DFT results

compound & space group & system & theory & remark & result \\
\hline
La$_{18}$Ir$_{3}$CoNi$_{2}$ & P$\bar{1}$ & - & hybrid DFT (HSE06) & - & density of states within about 0.4 eV of the Fermi energy 0.959 states/eV per atom \\
AuCu$_{2}$GaTe$_{4}$ & I$\bar{4}$2m & - & hybrid DFT (HSE06) & - & density of states within about 0.4 eV of the Fermi energy 0.464 states/eV per atom \\
Pt$_{5}$Cu$_{2}$Al$_{7}$ & Cmmm & - & DFT (PBEsol) & - & density of states within about 0.4 eV of the Fermi energy 0.243 states/eV per atom \\
MgCr$_{5}$S$_{8}$ & F$\bar{4}$3m & - & WC & - & density of states within about 0.4 eV of the Fermi energy 0.311 states/eV per atom; spin polarization ratio near the Fermi energy 96.36 %; highest spin magnetic moment among all atomic sites 3.721 μ_B \\
NiAl$_{12}$ & Im$\bar{3}$ & V$_\text{Ni}^{×}$ defect, 52-atom cell & BEEF-vdW & - & density of states within about 0.4 eV of the Fermi energy 0.401 states/eV per atom \\
HfTaMn$_{2}$ & P4/mmm & - & PBEsol+SOC & - & density of states within about 0.4 eV of the Fermi energy 0.883 states/eV per atom; highest spin magnetic moment among all atomic sites 0.311 μ_B; maximum absolute local orbital moment 0.010 μ_B \\
Nb$_{4}$Co$_{6}$SiGe & P$\bar{3}$m1 & 1 + 1 superlattice & DFT (PBEsol) & - & density of states within about 0.4 eV of the Fermi energy 1.149 states/eV per atom \\
Cr2P & Fm-3m & - & DFT (r2SCAN) & - & density of states within about 0.4 eV of the Fermi energy 0.680 states/eV per atom; spin polarization ratio near the Fermi energy -40.55 %; highest spin magnetic moment among all atomic sites 2.930 μ_B \\
In$_{4}$Al$_{2}$N$_{3}$As$_{3}$ & P3m1 & at 3 GPa & DFT (PBEsol) & - & density of states within about 0.4 eV of the Fermi energy 0.137 states/eV per atom \\
Fe$_{2}$Si & P4/mmm & no spin & DFT (r2SCAN) & - & density of states within about 0.4 eV of the Fermi energy 1.022 states/eV per atom; total energy with respect to the ferromagnetically initialised solution 418.9 meV per Fe atom \\
ordered Nb$_{0.5}$Ta$_{1.5}$Ru & Amm2 & - & DFT (PBEsol) & - & density of states within about 0.4 eV of the Fermi energy 0.790 states/eV per atom; Voigt–Reuss–Hill shear modulus 89.87 GPa; Hill Young's modulus E$_{H}$ 240.6 GPa; max. Γ phonon freq. (computed cell) 247.4 cm-1; ν (Hill average) 0.339; polycrystalline longitudinal sound velocity 5.060 km/s \\
VCr2Mn & F-43m & neutral Cr vacancy (next to 4 Cr and 4 V), 32-atom cell & DFT (PBEsol) & - & density of states within about 0.4 eV of the Fermi energy 0.730 states/eV per atom; cell spin magnetic moment 0.000 μ_B; highest spin magnetic moment among all atomic sites 0.000 μ_B \\
Au2Al & Pnma & - & SOGGA & - & density of states within about 0.4 eV of the Fermi energy 0.226 states/eV per atom \\
Ta$_{7}$Mo & P$\bar{1}$ & Mo$_\text{Ta}^{×}$ defect (next to 8 Ta), 32-atom cell & DFT (r2SCAN) & - & density of states within about 0.4 eV of the Fermi energy 1.126 states/eV per atom \\
RhSn$_{2}$ & I4/mcm & - & LAK & - & density of states within about 0.4 eV of the Fermi energy 0.377 states/eV per atom \\
IrRhIn$_{2}$ & Fm$\bar{3}$m & Au$_\text{Ir}$ defect, 1 in 8 & DFT (PBEsol) & - & density of states within about 0.4 eV of the Fermi energy 0.536 states/eV per atom \\
B$_{7}$N$_{5}$P$_{2}$ & R3m & - & hybrid DFT (HSE06) & - & density of states within about 0.4 eV of the Fermi energy 0.033 states/eV per atom \\
Sn$_{6}$Ge$_{7}$Pb$_{3}$ & Pm & - & GAM & - & density of states within about 0.4 eV of the Fermi energy 0.190 states/eV per atom \\
AuSn & P2/m & - & PBEsol+D3(BJ) & - & density of states within about 0.4 eV of the Fermi energy 0.393 states/eV per atom \\
Y$_{2}$AgGa$_{9}$ & P4/mmm & Ag$_\text{Y}^{×}$ defect, 24-atom cell & DFT-LDA & - & density of states within about 0.4 eV of the Fermi energy 0.369 states/eV per atom \\
Hf$_{3}$Ti$_{2}$In$_{3}$ & P6$_{3}$/mcm & - & HSE12s & - & density of states within about 0.4 eV of the Fermi energy 0.771 states/eV per atom \\
Ca2Cu3NiAs4 & P-4m2 & neutral Cu-on-Ca antisite, 30-atom cell & DFT-LDA & - & density of states within about 0.4 eV of the Fermi energy 0.397 states/eV per atom \\
LuLa3O & Pm-3m & - & hybrid DFT (HSE06) & - & density of states within about 0.4 eV of the Fermi energy 0.722 states/eV per atom \\
HfIn$_{2}$ & P4/mmm & - & DFT-LDA & - & density of states within about 0.4 eV of the Fermi energy 0.703 states/eV per atom \\
HfZn$_{3}$Ga$_{3}$ & R$\bar{3}$m & - & DFT (PBEsol) & - & density of states within about 0.4 eV of the Fermi energy 0.293 states/eV per atom; Voigt–Reuss–Hill shear modulus 51.05 GPa; Hill Young's modulus E$_{H}$ 128.5 GPa; stiffness matrix element C11 189.4 GPa; stiffness matrix element C12 57.85 GPa; stiffness matrix element C13 38.45 GPa \\
Y$_{2}$MnV$_{3}$Al$_{4}$C$_{2}$ & Fmmm & - & r²SCAN+rVV10 & not the ground state & density of states within about 0.4 eV of the Fermi energy 0.443 states/eV per atom; spin polarization ratio near the Fermi energy -4.39 %; highest spin magnetic moment among all atomic sites 2.663 μ_B \\
CaCu$_{7}$O$_{12}$ & Im$\bar{3}$ & - & MS-B86bl & - & density of states within about 0.4 eV of the Fermi energy 0.403 states/eV per atom \\
4Hc-TaSe$_{2}$ & P6$_{3}$mc & Ge$_\text{Se}$ defect (site 2 of 4), 4.17% Ge & rVV10 & - & density of states within about 0.4 eV of the Fermi energy 0.684 states/eV per atom \\
Mg2TiAl & F222 & - & rev-vdW-DF2 & doubtful: it relaxed to a cell whose proportions differ from the given one's by over 8% & density of states within about 0.4 eV of the Fermi energy 1.073 states/eV per atom; spin polarization ratio near the Fermi energy 2.86 %; highest spin magnetic moment among all atomic sites 0.103 μ_B; energy of mixing ΔE$_{mix}$ (reference states: Ti$_{3}$Al and Mg$_{3}$Al, both in space group I4/mmm) 147.2 meV per atom \\
Ti4Ru2Fe4Ir2Zn3Ga & Fmm2 & at 6 GPa & DFT (PBEsol) & - & density of states within about 0.4 eV of the Fermi energy 0.899 states/eV per atom; spin polarization ratio near the Fermi energy -54.30 %; highest spin magnetic moment among all atomic sites 1.298 μ_B \\
Hf$_{2}$Ni$_{8}$AgHg & Pmn2$_{1}$ & 2 + 2 superlattice & DFT (r2SCAN) & - & density of states within about 0.4 eV of the Fermi energy 0.674 states/eV per atom \\
AlB2 & P6/mmm & - & N12-SX & - & density of states within about 0.4 eV of the Fermi energy 0.107 states/eV per atom \\